First-principles data

1. KBBr4 (#40): DFT-PBE conventional cell volume (Z = 4) 830.2 Å³
2. Ba3CrO5 (P4/mbm): r2SCAN+U conventional cell volume (18 atoms) 292.1 Å³
3. BaCaBeSb2 (#36): N12 conventional cell volume (Z = 4) 575.7 Å³
4. Ni3PtN (Pm-3m): DFT-HSE06 conventional cell volume 53.22 Å³, number of formula units Z 1, volume per atom 10.64 Å³
5. GaAlAs2 (#10): PET-OMat-S (machine-learned potential) conventional cell volume 195.1 Å³, number of formula units Z 2
6. SrMg14NiO16 (#123): r2SCAN+U conventional cell volume (32 atoms) 316.8 Å³
7. Cs2Cu2TiSe4 (#132): HSEsol conventional cell volume 481.3 Å³, number of atoms in the cell 18
8. MgPtH4 (Immm): DFT-r2SCAN conventional cell volume 120.6 Å³, number of atoms in the cell 12
9. Fe2Pt2PdNi2 (#12): DFT-PBEsol conventional cell volume 178.6 Å³, number of atoms in the cell 14
10. zinc orthosilicate (Zn2SiO4) (#61): r2SCANh conventional cell volume 641.2 Å³, number of formula units Z 8
11. SrGeN2 (#14): DFT-r2SCAN conventional cell volume 243.3 Å³, number of atoms in the cell 16, volume per atom 15.20 Å³
12. CaPt3P (#107): DFT-PBEsol conventional cell volume (Z = 2) 170.9 Å³, volume per atom 17.09 Å³
13. AlSc2GaN4 (#12): DFT-PBEsol conventional cell volume 160.5 Å³, number of formula units Z 2
14. In3AlO6 (R-3): DFT-r2SCAN conventional cell volume (hexagonal axes) 709.8 Å³, number of atoms in the cell 60, volume per atom 11.83 Å³
15. gallium(I) chloride (GaCl) (#12): r2SCAN+D3(BJ) conventional cell volume (Z = 4) 215.9 Å³
16. ordered CdSe0.8S0.2 (#22): Stillinger-Weber (force field) conventional cell volume (40 atoms) 1084 Å³
17. Al7Ge2 (#166): DFT-r2SCAN conventional cell volume (hexagonal axes) 447.7 Å³, number of formula units Z 3, volume per atom 16.58 Å³
18. KNaMo2O7 (#4): r2SCAN+rVV10 conventional cell volume (22 atoms) 301.8 Å³
19. PtAl4 (#12): DFT-r2SCAN conventional cell volume (20 atoms) 337.2 Å³, volume per atom 16.86 Å³
20. Y3Ga2InN6 (#8): DFT-PBEsol conventional cell volume 300.6 Å³, number of formula units Z 2
21. cubic SrSnO3 (Pm-3m): DFT-PBEsol conventional cell volume 67.12 Å³, number of atoms in the cell 5, volume per atom 13.42 Å³
22. Cu2CdSiSe4 (Pc): r2SCAN+rVV10 conventional cell volume (Z = 2) 354.9 Å³, volume per atom 22.18 Å³
23. Ti3CrC4 (#194): DFT-PBEsol conventional cell volume (Z = 2) 149.9 Å³
24. CuPAsN (#24): PET-OMat-S (machine-learned potential) conventional cell volume 236.7 Å³, number of formula units Z 4